Simulation summary

Crystal; Space group; Functional; Valence-band separation E_v1 − E_v2 [eV]
RbLi2Cd2F7; I4/mmm; DFT (r2SCAN); 0.00
K4Cu2SbAs; Amm2, #38; r2SCAN+rVV10; 0.24
C5H5BO4; P21/c, #14; r2SCAN+rVV10; 0.00
CaYAgSe3; P21/m; DFT (r2SCAN); 0.28
CuAs2Cl; R3m; r2SCAN+rVV10; 0.00
Ba2Ca2BiSbS; I4mm, #107; r2SCAN+rVV10; 0.00
Ga7Te10 (gallium telluride); R32, #155; r2SCAN+rVV10; 0.10
Tl2AgPaTe4 (thallium silver protactinium telluride); P2/m, #10; r2SCAN+rVV10; 0.27